DFT results

La2RuGaO6 (P4/mmm) by PBEsol (remark: another spin order may be lower) -> net moment 0.53 μB/formula unit
Co6PdNi (Pm) by PBEsol (remark: another spin order may be lower) -> net moment 10.89 μB/formula unit
LiBa2IrP (P63/mmc) by PBE -> net moment 0.98 μB/formula unit
MgCu2-type BaPd2 by r²SCAN -> net moment 0.00 μB/formula unit
shortite Na2Ca2(CO3)3 by PBE0 -> net moment 0.00 μB/formula unit
CsCl-type TmCd by PBEsol (remark: other calculations of this phase find no net moment) -> net moment 1.28 μB/formula unit
YMnFeSi2 (F222) by PBEsol (remark: another spin order may be lower) -> net moment 2.56 μB/formula unit
Pb2Ti3O8 (C2/m) by HSE06+D3 -> net moment 0.00 μB/formula unit
Li2Ca (P6/mmm) by r²SCAN -> net moment 0.00 μB/formula unit
TiTaV2Ge2 (P4mm) by r²SCAN -> net moment 0.00 μB/formula unit
SrCoCu2O4 (P4/mmm) by HSE06 (remark: another spin order may be lower) -> net moment 2.17 μB/formula unit
RaMgF4 (Cmcm) by r2SCAN+rVV10 -> net moment 0.00 μB/formula unit